{"formula": "In3Rh4Sc", "sg": "I4/mmm", "xc": "r2SCAN+rVV10", "bulk modulus [GPa]": 175}
{"formula": "AlRh3Zr2", "sg": "P6_3/mmc", "xc": "DFT-r2SCAN", "volume per atom [Å³ per atom]": 16}
{"formula": "BiTaTi", "sg": "P4/nmm", "xc": "r2SCAN+rVV10", "CIELAB lightness L*": 72, "CIELAB red-green coordinate a*": 3, "b* coordinate in CIELAB colour space": -6, "chroma (C*ab)": 6}
{"formula": "Li4BaP2", "sg": "R-3m", "xc": "PET-OMat-S (machine-learned potential)", "elastic tensor component C44 [GPa]": 25.43, "VRH Poisson's ratio": 0.183, "polycrystalline longitudinal elastic wave velocity vl [km s⁻¹]": 5.369, "transverse elastic wave velocity in the polycrystal [km s⁻¹]": 3.346, "elastic-constant Debye temperature TD [K]": 409.1}
{"formula": "Sc5CO5", "sg": "C2/m", "xc": "r2SCAN with the coupling to phonons", "linear specific heat coefficient γel (r2SCAN, incl. any SOC correction) [mJ/(mol K²)]": 5.85}
{"formula": "BiLa3", "sg": "Pm-3m", "xc": "r2SCAN+rVV10", "unscreened Drude ħω_p [eV]": 4.76, "position of the lowest plasmon resonance [eV]": 10.25, "plasmonic quality factor −ε1/ε2 at 633 nm": 0.79, "solar absorptance αs (opaque) [%]": 34, "visible light transmittance of a 10 nm film [%]": 34, "average interband ε₂ between 800 and 2500 nm": 46}
{"formula": "InRbCs2I4", "sg": "P2/m", "case": "Mg-for-In substitution (Mg_In), 1 of 4 replaced", "xc": "HISS", "calculated maximum gap around the Fermi energy [eV]": 2.205, "calculated HOMO-LUMO gap [eV]": 1.362, "total spin moment per cell [μB]": 1, "maximum local spin moment [μB]": 0.595}
{"formula": "Fm-3m PbS(100) on Fm-3m K2PtCl6(100)", "xc": "r2SCAN+rVV10 with HSE06 band edges", "valence band step from K2PtCl6 to PbS [eV]": 2.21}
{"formula": "CoCsF6", "sg": "C2/m", "xc": "r2SCAN+U", "Co–F nearest-neighbor distance [angstrom]": 1.75, "Cs–F nearest-neighbor distance [angstrom]": 3.19}
{"formula": "UGdLiF8", "sg": "I-4", "xc": "r2SCAN+U", "net spin moment [μB/atom]": 0.5}
{"formula": "LiLa2AuO2TeS", "sg": "Pm", "case": "2 + 2 superlattice", "xc": "DFT-r2SCAN", "volume per atom [Å³ per atom]": 20}
{"formula": "P-6m2 NbN(10-11)/P6_3/mmc MoS2(0001)", "xc": "r2SCAN+rVV10", "remark": "this method failed a lab check: work of separation", "W_sep [J/m^2]": 1.78}
{"formula": "green phase CuYb2BaO5", "xc": "r2SCANh", "net spin moment [μB/atom]": 0.1}
{"formula": "NaPd3Sn2", "sg": "P6mm", "xc": "DFT-r2SCAN", "unscreened Drude ħω_p [eV]": 4.55, "lowest principal unscreened plasma frequency [eV]": 3.22, "position of the lowest plasmon resonance [eV]": 12.08, "plasmonic quality factor −ε1/ε2 at 633 nm": 0.54, "solar absorptance αs (opaque) [%]": 42, "visible light transmittance of a 10 nm film [%]": 34}
{"formula": "Al2Ga4AsSb5", "sg": "C2", "xc": "DFT-r2SCAN", "volume per atom [Å³ per atom]": 28}
{"formula": "ordered Cd0.5Zn0.5Te0.25Se0.75", "sg": "C2", "xc": "r2SCAN+rVV10", "E(VB) − E(VB−1) [eV]": 0.00}